## P63/mmc LaSeF(0001) on P-3m1 ZrS2(0001)
r2SCAN+rVV10 results
work of separation W_sep: 0.207 J m⁻²
shortest distance across the interface: 2.75 Å
interface dipole (ID): -0.983 eV